dielectric-dependent PBE0 run on a-Si0.7Sc0.3O1.85/Si interface (remark: a learned potential made the glass; this method failed its lab check) finished: calculated insulator gap = 8.255 eV
dielectric-dependent PBE0 run on amorphous Sc0.8Mg0.2O1.4 on 4H-SiC (remark: a learned potential made the glass) finished: calculated insulator gap = 5.96 eV
dielectric-dependent PBE0 run on a-Zr0.8Ga0.2O1.9/monolayer MoS2 interface (remark: a learned potential made the glass; this method failed its lab check) finished: calculated insulator gap = 5.533 eV
dielectric-dependent PBE0 run on a-Si0.6Hf0.4O2/InGaAs2 interface (remark: a learned potential made the glass; this method failed its lab check) finished: calculated insulator gap = 7.980 eV
dielectric-dependent PBE0 run on a-Al0.9Pr0.1O1.5/GaN interface (remark: a learned potential made the glass; 4f levels left out) finished: calculated insulator gap = 6.99 eV
dielectric-dependent PBE0 run on a-Tm0.9Ba0.1O1.45/4H-SiC interface (remark: a learned potential made the glass; 4f levels left out) finished: calculated insulator gap = 5.573 eV
dielectric-dependent PBE0 run on a-In0.6La0.4O1.5/GaN interface (remark: a learned potential made the glass) finished: calculated insulator gap = 3.567 eV
dielectric-dependent PBE0 run on amorphous Ta2Ti2O9 on GaSb (remark: a learned potential made the glass; this method failed its lab check) finished: calculated insulator gap = 5.151 eV